DFT results

| Crystal | Symmetry | Functional | Remark | Result |
|---|---|---|---|---|
| TaSnS$_2$Te$_2$ | Imm2 | LAK | - | volume of the unit cell 780.7 Å³; number of atoms in the cell 24 |
| CsPt$_3$Tl$_5$ | P6/mmm | r²SCAN | - | volume of the unit cell (Z = 1) 269.0 Å³ |
| ZrRhAu$_2$ | P4/mmm | GGA-PBEsol | - | volume of the unit cell (Z = 1) 67.16 Å³; volume per atom 16.79 Å³ |
| Ru$_7$C | P$\bar{3}$m1 | r²SCAN | - | volume of the unit cell 202.2 Å³; number of formula units Z 2 |
| BaSP2O8 | C2/m | GGA-PBEsol | - | volume of the unit cell (24 atoms) 314.8 Å³ |
| Sr4Ca9Cd4O17 | P4/mmm | r²SCAN | - | volume of the unit cell (Z = 1) 515.1 Å³; volume per atom 15.15 Å³ |
| WMo | Pmmm | EAM (force field) | - | volume of the unit cell 127.0 Å³; number of formula units Z 4; volume per atom 15.87 Å³ |
| Zn$_6$SSe$_5$ | P3m1 | GGA-PBEsol | - | volume of the unit cell (Z = 1) 262.0 Å³ |
| alpha-cristobalite-like carbon dioxide | P4$_1$2$_1$2 | GGA-PBE | - | volume of the unit cell 93.59 Å³; number of formula units Z 4 |
| PtSeTe | P3m1 | MACE-MPA-0 (machine-learned potential) | doubtful: it relaxed to a cell whose proportions differ from the given one's by over 8% | volume of the unit cell 71.67 Å³; number of atoms in the cell 3; volume per atom 23.89 Å³ |
| PdCr$_2$O$_6$ | P4$_2$/mnm | r2SCAN+U | - | volume of the unit cell (Z = 2) 176.9 Å³ |
| YSc$_2$Se$_3$I$_3$ | Pmmn | r2SCAN+rVV10 | - | volume of the unit cell (Z = 2) 583.4 Å³ |
| Li3Bi | P63/mmc | PET-MAD-S 1.6 (machine-learned potential) | - | volume of the unit cell (8 atoms) 167.4 Å³ |
| Bi$_3$AsO$_7$ | P$\bar{1}$ | SevenNet-l3i5 (machine-learned potential) | - | volume of the unit cell (Z = 2) 321.2 Å³; volume per atom 14.60 Å³ |
| Zn$_{11}$Sn$_3$Ge$_4$Sb$_2$Te$_{10}$ | I$\bar{4}$m2 | r2SCAN+rVV10 | - | volume of the unit cell 1696 Å³; number of formula units Z 2 |
| AgCu | Cmmm | GGA-PBEsol | - | volume of the unit cell (16 atoms) 224.9 Å³; volume per atom 14.05 Å³ |